Simulation summary

Formula & Symmetry & Method & Elastic tensor component C44 [GPa] & Elastic tensor component C55 [GPa] & Elastic tensor component C66 [GPa] & Elastic tensor component C15 [GPa] & Elastic tensor component C25 [GPa] & Elastic tensor component C35 [GPa] \\
\hline
monoclinic NaLa2OsO6 & P2_1/c & r2SCAN & 65.1 & 51.6 & 65.1 & -0.9 & -9.9 & 10.0 \\